Calculated properties

Task: estimate the r²SCAN+U result for rhombohedral Co₂Fe₃W(PO₄)₆ [R3].
Answer: VBM offset between the two spin channels 0.83 eV and E_CBM(opposite spin) − E_CBM 0.21 eV

Task: estimate the r²SCAN+rVV10 result for C30H34Co2N4O8 [P-1].
Answer: VBM offset between the two spin channels 0.27 eV and E_CBM(opposite spin) − E_CBM 0.90 eV

Q: What does r²SCAN+U give for rhombohedral MgMnF₆ [R3̄]?
A: The VBM offset between the two spin channels is 0.46 eV and the E_CBM(opposite spin) − E_CBM is 0.79 eV.

Q: What does r²SCAN+U give for orthorhombic ZnMn₃F₈ [C222]?
A: The VBM offset between the two spin channels is 0.25 eV and the E_CBM(opposite spin) − E_CBM is 0.22 eV.

Q: What does r²SCAN+rVV10 give for monoclinic Rb₂CeYS₄ [P2/m]?
A: The VBM offset between the two spin channels is 2.03 eV and the E_CBM(opposite spin) − E_CBM is 0.07 eV.

Task: estimate the r²SCAN+U result for Mg30CoHfO32 [P4/mmm].
Answer: VBM offset between the two spin channels 1.79 eV and E_CBM(opposite spin) − E_CBM 0.07 eV

Q: What does r²SCAN+U give for Cs2Ba2NpO6 [C2/m]?
A: The VBM offset between the two spin channels is 0.12 eV and the E_CBM(opposite spin) − E_CBM is 0.12 eV.

Q: What does r²SCAN+rVV10 give for triclinic C₆H₁₀CuLi₂O₁₁ [P1̄]?
A: The VBM offset between the two spin channels is 0.01 eV and the E_CBM(opposite spin) − E_CBM is 2.38 eV.

Q: What does r²SCAN+rVV10 give for monoclinic K₂AmCl₆ [P2₁/c]?
A: The VBM offset between the two spin channels is 0.83 eV and the E_CBM(opposite spin) − E_CBM is 2.25 eV.

Q: What does r²SCAN+U give for tetragonal CaFeSnF₆ [P4₂nm]?
A: The VBM offset between the two spin channels is 0.84 eV and the E_CBM(opposite spin) − E_CBM is 0.02 eV.

Q: What does r²SCAN+rVV10 give for C26H30N2NiO4P2S4 [P-1]?
A: The VBM offset between the two spin channels is 0.56 eV and the E_CBM(opposite spin) − E_CBM is 0.32 eV.

Task: estimate the r²SCAN result for K3Sr2AmO6 [C2/m].
Answer: VBM offset between the two spin channels 1.03 eV and E_CBM(opposite spin) − E_CBM 1.70 eV

Q: What does r²SCAN give for Ce3ONSe2 [C2/m]?
A: The VBM offset between the two spin channels is 2.05 eV and the E_CBM(opposite spin) − E_CBM is 0.10 eV.

Q: What does r²SCAN+U give for monoclinic Eu₂Mn(BO₃)₂ [C2/m]?
A: The VBM offset between the two spin channels is 2.48 eV and the E_CBM(opposite spin) − E_CBM is 0.62 eV.

Task: estimate the r²SCAN+rVV10 result for triclinic C₂₈H₃₀MnN₆O₈S₂ [P1̄].
Answer: VBM offset between the two spin channels 1.48 eV and E_CBM(opposite spin) − E_CBM 0.00 eV

Task: estimate the r²SCAN+rVV10 result for monoclinic VSb₂Se₄ [C2/m].
Answer: VBM offset between the two spin channels 0.83 eV and E_CBM(opposite spin) − E_CBM 0.07 eV